Computed values

Sc$_{3}$NiAl$_{5}$ (space group #189) / DFT (r2SCAN) / lightness in the CIE L*a*b* color space 79 / CIELAB a* -1 / yellowness (b*) 6 / C*$_{ab}$ 6
Sr$_{2}$Zn$_{2}$Bi$_{3}$ (space group #63) / r²SCAN+rVV10 / lightness in the CIE L*a*b* color space 76 / CIELAB a* 0.00 / yellowness (b*) -2 / C*$_{ab}$ 2